Calculated properties

1. MgSnP2 [P2_1/c, #14]: r2SCAN meta-GGA total spin moment per formula unit 0.00 μB
2. Th3CO3Se [R3m]: r2SCAN+rVV10 total spin moment per formula unit 0.00 μB